When the crystalline TaZrN2–amorphous zirconia interface, interfacial oxygen 4.5 nm⁻² is calculated with r2SCAN (remark: a learned potential made the glass), the separated-electrode WF is 5.805 eV.
We ran r2SCAN on the CrW–amorphous zirconia interface (remark: a learned potential made the glass) and found that its separated-electrode WF is 4.28 eV and its work per unit area to separate the interface without relaxation is 3.16 J/m2.
We ran r2SCAN on the largely disordered AgNi–amorphous zirconia interface, interfacial oxygen 7 nm⁻² (remark: a learned potential made the glass) and found that its separated-electrode WF is 5.542 eV.
When W3Ru on amorphous ZrO2 is calculated with r2SCAN (remark: a learned potential made the glass), the separated-electrode WF is 4.330 eV and the work per unit area to separate the interface without relaxation is 2.916 J/m2.
When the CoZn–amorphous zirconia interface is calculated with r2SCAN (remark: a learned potential made the glass), the separated-electrode WF is 4.045 eV and the work per unit area to separate the interface without relaxation is 1.064 J/m2.
We ran r2SCAN on Sn3Bi on amorphous HfO2 (remark: a learned potential made the glass) and found that its separated-electrode WF is 4.22 eV and its work per unit area to separate the interface without relaxation is 0.531 J/m2.